DFT results

[r2SCAN+rVV10] La4SiSI2 (P2/m): energy above the convex hull = 3 meV atom⁻¹, cohesive energy E_c = 5.02 eV/atom, Fermi-level density of states = 0.39 per eV per atom, bare electronic specific heat coefficient γ = 7.36 mJ/(mol K²), density = 5.77 g/cm^3, formation energy with SOC = -1.547 eV/atom
[PBEsol+DMFT] NiNb2S4Se2 (C2/m): Sommerfeld constant = 4.536 mJ/(mol K²)
[DFT (r2SCAN)] MgTi2Pt3 (P4/mmm): energy above the convex hull = 10 meV atom⁻¹, cohesive energy E_c = 5.66 eV/atom, Fermi-level density of states = 0.44 per eV per atom, bare electronic specific heat coefficient γ = 6.24 mJ/(mol K²), density = 12.65 g/cm^3, formation energy with SOC = -0.955 eV/atom
[DFT (r2SCAN)] Sc3Ir7B2 (Cmmm): energy above the convex hull = 107 meV atom⁻¹, cohesive energy E_c = 6.97 eV/atom, Fermi-level density of states = 0.45 per eV per atom, bare electronic specific heat coefficient γ = 12.8 mJ/(mol K²), density = 14.44 g/cm^3, formation energy with SOC = -0.743 eV/atom
[PBEsol+DMFT at 600 K with a fixed double counting] HfNb2C2 (R-3m), double counting: fixed, bands: pbesol, kelvin: 600: magnetic-ion character at the poorer band edge in DMFT, set to 0 if gapless or if a wide band determines the gap = 0.00 %, electronic heat capacity coefficient by DMFT = 3.40 mJ/(mol K²)
[DFT (r2SCAN)] Ni2MnGa (I4/mmm): electronic specific heat C_el = 1.2 J/(mol K)
[DFT (r2SCAN)] LaRhBi (P-62m): energy above the convex hull = 29 meV atom⁻¹, cohesive energy E_c = 4.75 eV/atom, Fermi-level density of states = 0.44 per eV per atom, bare electronic specific heat coefficient γ = 3.12 mJ/(mol K²), density = 10.23 g/cm^3, formation energy with SOC = -0.837 eV/atom
[DFT (r2SCAN)] YCuGa2 (Cmcm): energy above the convex hull = 0.0 meV atom⁻¹, cohesive energy E_c = 4.02 eV/atom, Fermi-level density of states = 0.43 per eV per atom, bare electronic specific heat coefficient γ = 4.04 mJ/(mol K²), density = 6.64 g/cm^3
[DFT (r2SCAN)] Sc10Sb3Te3 (P-62m): energy above the convex hull = 64 meV atom⁻¹, cohesive energy E_c = 4.37 eV/atom, Fermi-level density of states = 0.49 per eV per atom, bare electronic specific heat coefficient γ = 18.6 mJ/(mol K²), density = 5.45 g/cm^3, formation energy with SOC = -0.947 eV/atom
[a learned potential, harmonic, at constant volume, without any electrons' part, on a structure that the potential relaxed and DFT didn't] BaInO (Pmma): harmonic vibrational heat capacity at T = 298 K using a machine-learning force field (MLFF) = 71.4 J/(mol K)
[r2SCAN+rVV10] BiIn3Te4 (Immm): energy above the convex hull = 66 meV atom⁻¹, cohesive energy E_c = 2.88 eV/atom, Fermi-level density of states = 0.59 per eV per atom, bare electronic specific heat coefficient γ = 11.12 mJ/(mol K²), density = 7.13 g/cm^3, formation energy with SOC = -0.321 eV/atom
[PBEsol+DMFT] Ni5Si (Cmmm), (010) surface, 5.1 Å film: Sommerfeld constant = 58.308 mJ/(mol K²)
[DFT (r2SCAN)] Fe3VSe4 (P-4): isochoric molar heat capacity at 50 K = 57.6 J/(mol K), isochoric molar heat capacity at 100 K = 117.6 J/(mol K), isochoric molar heat capacity at 200 K = 169.6 J/(mol K), isochoric molar heat capacity at 298 K = 184.8 J/(mol K), isochoric molar heat capacity at 600 K = 196.0 J/(mol K), isochoric molar heat capacity at 1000 K = 198.4 J/(mol K)
[DFT (r2SCAN)] La2NiN (Cmcm): energy above the convex hull = 9 meV atom⁻¹, cohesive energy E_c = 5.21 eV/atom, Fermi-level density of states = 0.50 per eV per atom, bare electronic specific heat coefficient γ = 4.72 mJ/(mol K²), density = 7.11 g/cm^3
[PBEsol+DMFT] Ba4NiBiO8 (Cmmm): Sommerfeld constant = 10.96 mJ/(mol K²)
[r2SCAN+rVV10] Si0.69Al0.31O0.487N0.905 glass (remark: a learned potential made the glass): phonon contribution to the entropy at 300 K = 1.35 k_B per atom, zero-point energy = 105 meV atom⁻¹